We ran DFT (r2SCAN) on calcium hafnate (CaHfO<sub>3</sub>) (space group R-3, no. 148) and found that its highest LO frequency of the IR-active modes is 686 cm^-1.
When Cl<sub>8</sub>Fe<sub>2</sub>V (space group C2/m, no. 12) is calculated with r2SCAN+U+rVV10, the electron effective mass along the c axis is 9.8 m0.
When V substituting for Nb in Nb2Ni9Cu (space group P4/mmm) (1 in 8) is calculated with DFT (r2SCAN), the substitution energy E<sub>sub</sub> is 0.25 eV.
We ran DFT (r2SCAN) on Ti4InC3 (space group P63/mmc) and found that its In-site V<sub>zz</sub> is -21.9 ×10²¹ V/m², its η<sub>Q</sub>(In) is 0.00, its magnitude of the In quadrupole coupling constant is 409 MHz and its highest In NQR frequency is 68.2 MHz.